monoclinic Rh10SiGe5 (Pm)
functional: HSE06
volume of the unit cell: 221.2 Å³
number of formula units Z: 1

trigonal RbCoGaF6 (P312)
functional: PBEsol
volume of the unit cell: 145.9 Å³
number of atoms in the cell: 9
volume per atom: 16.21 Å³

HoRh2P2 (I4/mmm)
functional: r²SCAN
volume of the unit cell: 152.8 Å³
number of formula units Z: 2

orthorhombic TiGeSi (F222)
functional: SevenNet-0 (machine-learned potential)
volume of the unit cell (Z = 8): 363.8 Å³

CsAuC2 (P4/mmm)
functional: LDA
volume of the unit cell (4 atoms): 108.8 Å³
volume per atom: 27.20 Å³

t-selenium
functional: rev-vdW-DF2
volume of the unit cell: 75.65 Å³
number of atoms in the cell: 3

BaAgSb (P-6m2)
functional: PBEsol
volume of the unit cell (9 atoms): 274.7 Å³
volume per atom: 30.52 Å³

monoclinic Y2B2O4SeS (Cm)
functional: PBEsol
volume of the unit cell: 372.3 Å³
number of formula units Z: 2

cubic Li2AgGa (F-43m)
functional: r²SCAN
volume of the unit cell (16 atoms): 243.2 Å³

orthorhombic TaCoNi (Imma)
functional: r²SCAN
volume of the unit cell (Z = 4): 149.5 Å³

VSi3C4 (P-43m)
functional: r²SCAN
volume of the unit cell (8 atoms): 86.40 Å³
volume per atom: 10.80 Å³

β-quartz silica
functional: PBEsol
volume of the unit cell (Z = 3): 124.2 Å³